| crystal | symmetry | theory | result |
|---|---|---|---|
| CrO(SO$_4$) | P$\bar{1}$ | r2SCAN+U | ρ$_{calc}$ 3.38 g cm⁻³ |
| Ba$_2$PdO$_2$Cl$_2$ | I4/mmm | r2SCAN | ρ$_{calc}$ 5.53 g cm⁻³; cohesion energy 4.62 eV/atom; DOS at the Fermi level 0.376 per eV per atom |